{"compound": "BiTe", "space_group": "Fm-3m", "method": "GGA-PBE", "magnetic moment [μB per formula unit]": 0.00}
{"compound": "Ti2AlGaO6", "space_group": "R3", "method": "GGA-PBEsol", "remark": "another spin order may be lower", "magnetic moment [μB/formula unit]": 2.0}
{"compound": "Mn3FeNi2", "space_group": "P4/mmm", "method": "GGA-PBEsol", "remark": "doubtful: it relaxed to a cell whose proportions differ from the given one's by over 8%; another spin order may be lower", "magnetic moment [μB per formula unit]": 11.76}
{"compound": "AgSiTe3", "space_group": "P-31m", "method": "r2SCAN+D4", "total spin moment [μB/formula unit]": 0.00}